{"formula": "hexagonal silver aluminate", "sg": "#194", "xc": "r2SCAN", "peak center of the strongest Raman line [cm-1]": 712, "percentage share of the strongest Raman line in the spectrum's area": 94, "scattering efficiency of the most intense Raman band [×10⁻⁹ per cm per sr]": 530, "Raman efficiency (total) [×10⁻⁹ per cm per sr]": 560, "average electronic dielectric constant": 5.31}